DFT results

GFN1-xTB (tight binding) run on B2NP (space group Amm2) finished: mean atomic volume = 10.7 A^3/atom
r2SCAN run on paraelectric antimony sulphoiodide (space group Pnma, No. 62) finished: conduction-band effective mass = 0.39 m₀
PBEsol on HSE06 bands+SOC run on ordered Ga0.5In0.5P (space group P3m1, No. 156) (remark: doubtful) finished: in-plane (ab) hole mobility at 300 K = 201.1 cm2/V·s [experiment: Ga0.5In0.5P (alloy, F-43m): hole mobility 40 cm²/(V s) (1e+18 carriers per cm³, 300 K, p-type, Zn-doped)]
PBE run on Al3HfC3 (space group P6_3/mmc, No. 194) finished: ρ = 6.01 g cm⁻³, E_hull (compound itself excluded from the hull) = 39 meV/atom, E_coh per atom = 6.06 eV/atom, Fermi-level density of states = 0.13 per eV per atom
PBE run on TlInN2 (space group P3m1), neutral Tl-on-In antisite (site 2 of 2), 32-atom cell, from the pure elements (remark: doubtful: it includes the strain energy of another functional's geometry) finished: defect formation energy = 1.86 eV
r2SCAN run on jacutingaite (HgPt2Se3), In dopant on a Pt site (4-fold site), 1 of 12 replaced finished: substitution energy = 0.37 eV
PET-OMat-S (machine-learned potential) run on In6N2P2SbAs (space group P3m1), 2 + 2 superlattice finished: mean atomic volume = 24.6 A^3/atom
r2SCAN run on Os2CrGe (space group Fm-3m) finished: ρ = 15.52 g cm⁻³, E_hull (compound itself excluded from the hull) = 5 meV/atom, E_coh per atom = 5.92 eV/atom, Fermi-level density of states = 0.05 per eV per atom
r2SCAN run on B2 CdAg finished: ρ = 9.78 g cm⁻³, E_hull (compound itself excluded from the hull) = -5 meV/atom, E_coh per atom = 2.04 eV/atom, Fermi-level density of states = 0.24 per eV per atom
r2SCAN run on InKSiS4 (space group I-4, No. 82) finished: ρ = 2.54 g cm⁻³, E_coh per atom = 3.79 eV/atom
r2SCAN+rVV10 run on CsNa4Bi4 (space group P4/mmm) finished: magnetic moment per atom = 0.00 Bohr magnetons per atom
r2SCAN run on VMnO3 (space group Cc, No. 9) finished: ρ = 5.07 g cm⁻³, E_coh per atom = 5.64 eV/atom
r2SCAN run on CdSrSbF (space group P4/nmm, No. 129) finished: ρ = 5.96 g cm⁻³, E_hull (compound itself excluded from the hull) = 28 meV/atom, E_coh per atom = 3.54 eV/atom
r2SCAN run on Co2AgSeCl3 (space group P222_1, No. 17) finished: maximal altermagnetic spin-splitting energy = 0.39 eV, average altermagnetic (AM) splitting of opposite-spin bands = 0.071 eV, altermagnetic (AM) stabilisation energy ΔE = min(E_non-AM) − min(E_AM) = 5.0 meV per magnetic atom
Boltzmann equation in r2SCAN run on OsPTe (space group P2_1/c, No. 14), temperature: 300 finished: average lattice thermal conductivity at 300 K (r2SCAN) = 32.6 W/(m K), lattice thermal conductivity along the least conductive direction at 300 K (BTE, r2SCAN) = 29.78 W/(m K), ratio of κ_L in the most conductive direction to that in the least conductive at 300 K (Boltzmann transport, r²SCAN) = 1.21, average phonon broadening relative to mode frequency at 300 K from the BTE with the r2SCAN functional = 0.3 %, r2SCAN BTE coherent share of κ_lat at 300 K = 0.0 %
PET-OMat-S (machine-learned potential) run on SbGa3P4 (space group I-42m, No. 121) finished: lowest optical-branch frequency at the BZ center (negative for an imaginary mode) = 73.97 cm-1